| Compound | Space group | Method | Result |
|---|---|---|---|
| Cl8InSn2Ti | #2 | r2SCAN+U+rVV10 | electron effective mass m* (in-plane) 2.5 m₀; density of states effective mass for electrons 2.6 m₀; CB effective density of states at room temperature 1e+20 per cm³; separation between the lowest conduction band and the next one of the same spin 0.10 eV; energy separation to the opposite-spin conduction band minimum 0.58 eV; m_h 4.2 m₀ |
| Br2CoF2Tl2 | #12 | r2SCAN+U+rVV10 | electron effective mass m* (in-plane) 12 m₀; density of states effective mass for electrons 13 m₀; CB effective density of states at room temperature 1.2e+21 per cm³; separation between the lowest conduction band and the next one of the same spin 0.41 eV; m_h 1.1 m₀; in-plane hole effective mass m*_h,∥ 0.92 m₀ |
| ZrSe3 | Cmcm | r2SCAN+rVV10 | electron effective mass m* (in-plane) 0.27 m₀; density of states effective mass for electrons 1.3 m₀; CB effective density of states at room temperature 3.5e+19 per cm³; energy distance from the lowest conduction band to the next 0.23 eV; m_h 0.74 m₀; in-plane hole effective mass m*_h,∥ 0.54 m₀ |
| GeSeTe | #1 | r2SCAN+rVV10 | electron effective mass m* (in-plane) 0.66 m₀; density of states effective mass for electrons 1.6 m₀; CB effective density of states at room temperature 5.2e+19 per cm³; energy distance from the lowest conduction band to the next 0.32 eV; m_h 0.87 m₀; in-plane hole effective mass m*_h,∥ 0.65 m₀ |
| CuSe2Br | P21/c | r2SCAN+rVV10 | electron effective mass m* (in-plane) 1.1 m₀; density of states effective mass for electrons 1.3 m₀; CB effective density of states at room temperature 3.7e+19 per cm³; energy distance from the lowest conduction band to the next 0.02 eV; m_h 1.6 m₀; in-plane hole effective mass m*_h,∥ 1.2 m₀ |
| C8H6Cl2Cu2N4 | P21/c | r2SCAN+rVV10 | electron effective mass m* (in-plane) 3.4 m₀; density of states effective mass for electrons 5.6 m₀; CB effective density of states at room temperature 3.4e+20 per cm³; energy distance from the lowest conduction band to the next 0.00 eV; m_h 14 m₀; in-plane hole effective mass m*_h,∥ 11 m₀ |
| Br3Hg2I | #25 | r2SCAN+rVV10 | electron effective mass m* (in-plane) 0.23 m₀; density of states effective mass for electrons 0.24 m₀; CB effective density of states at room temperature 3e+18 per cm³; energy distance from the lowest conduction band to the next 1.37 eV; m_h 1.3 m₀; in-plane hole effective mass m*_h,∥ 0.93 m₀ |
| Sb4O2S3 | P-1 | r2SCAN+rVV10 | electron effective mass m* (in-plane) 0.67 m₀; density of states effective mass for electrons 0.90 m₀; CB effective density of states at room temperature 2.1e+19 per cm³; energy distance from the lowest conduction band to the next 0.77 eV; m_h 1.0 m₀; in-plane hole effective mass m*_h,∥ 0.98 m₀ |
| C16H11Cl4CsO6 | #2 | r2SCAN+rVV10 | electron effective mass m* (in-plane) 2.9 m₀; density of states effective mass for electrons 4.3 m₀; CB effective density of states at room temperature 2.3e+20 per cm³; energy distance from the lowest conduction band to the next 0.04 eV; m_h 5.8 m₀; in-plane hole effective mass m*_h,∥ 4.0 m₀ |
| CmBr4 | #2 | r2SCAN+rVV10 | electron effective mass m* (in-plane) 15 m₀; density of states effective mass for electrons 14 m₀; CB effective density of states at room temperature 1.3e+21 per cm³; separation between the lowest conduction band and the next one of the same spin 1.02 eV; m_h 2.8 m₀; in-plane hole effective mass m*_h,∥ 2.0 m₀ |
| GeAsSe | C2/m | r2SCAN+rVV10 | electron effective mass m* (in-plane) 0.36 m₀; density of states effective mass for electrons 1.6 m₀; CB effective density of states at room temperature 5e+19 per cm³; energy distance from the lowest conduction band to the next 0.69 eV; m_h 0.49 m₀; in-plane hole effective mass m*_h,∥ 0.36 m₀ |
| BrGaSe | #31 | r2SCAN+rVV10 | electron effective mass m* (in-plane) 0.27 m₀; density of states effective mass for electrons 0.31 m₀; CB effective density of states at room temperature 4.4e+18 per cm³; energy distance from the lowest conduction band to the next 0.55 eV; m_h 1.2 m₀; in-plane hole effective mass m*_h,∥ 0.80 m₀ |
| β-PbO | Pbcm | r2SCAN+rVV10 | electron effective mass m* (in-plane) 0.32 m₀; density of states effective mass for electrons 0.91 m₀; CB effective density of states at room temperature 2.2e+19 per cm³; energy distance from the lowest conduction band to the next 0.00 eV; m_h 3.9 m₀; in-plane hole effective mass m*_h,∥ 5.0 m₀ |
| C14H14CoN2O8 | P-1 | r2SCAN+rVV10 | electron effective mass m* (in-plane) 3.1 m₀; density of states effective mass for electrons 4.0 m₀; CB effective density of states at room temperature 2e+20 per cm³; separation between the lowest conduction band and the next one of the same spin 0.23 eV; hole DOS effective mass 18 m₀; effective density of states for holes at room temperature 1.9e+21 per cm³ |
| UH8C14O6 | #12 | r2SCAN+rVV10 | electron effective mass m* (in-plane) 18 m₀; density of states effective mass for electrons 23 m₀; CB effective density of states at room temperature 2.7e+21 per cm³; energy distance from the lowest conduction band to the next 0.00 eV; m_h 4.2 m₀; in-plane hole effective mass m*_h,∥ 3.4 m₀ |
| Cs2ThBr8 | C2/m | r2SCAN+rVV10 | electron effective mass m* (in-plane) 7.3 m₀; density of states effective mass for electrons 13 m₀; CB effective density of states at room temperature 1.2e+21 per cm³; energy distance from the lowest conduction band to the next 1.49 eV; m_h 2.5 m₀; in-plane hole effective mass m*_h,∥ 17 m₀ |
| Mn2NiO6 | #12 | r2SCAN+U+rVV10 | electron effective mass m* (in-plane) 1.6 m₀; density of states effective mass for electrons 1.6 m₀; CB effective density of states at room temperature 4.9e+19 per cm³; separation between the lowest conduction band and the next one of the same spin 0.07 eV; energy separation to the opposite-spin conduction band minimum 0.37 eV; m_h 4.1 m₀ |
| At4NaY | #10 | r2SCAN+rVV10 | electron effective mass m* (in-plane) 0.60 m₀; density of states effective mass for electrons 3.3 m₀; CB effective density of states at room temperature 1.5e+20 per cm³; energy distance from the lowest conduction band to the next 1.05 eV; m_h 1.1 m₀; in-plane hole effective mass m*_h,∥ 0.91 m₀ |
| Br2NpS2 | #12 | r2SCAN+rVV10 | electron effective mass m* (in-plane) 19 m₀; density of states effective mass for electrons 9.9 m₀; CB effective density of states at room temperature 7.9e+20 per cm³; separation between the lowest conduction band and the next one of the same spin 0.00 eV; m_h 9.9 m₀; in-plane hole effective mass m*_h,∥ 16 m₀ |
| HfS4Sn | #10 | r2SCAN+rVV10 | electron effective mass m* (in-plane) 0.30 m₀; density of states effective mass for electrons 0.52 m₀; CB effective density of states at room temperature 9.4e+18 per cm³; energy distance from the lowest conduction band to the next 2.15 eV; m_h 0.95 m₀; in-plane hole effective mass m*_h,∥ 4.5 m₀ |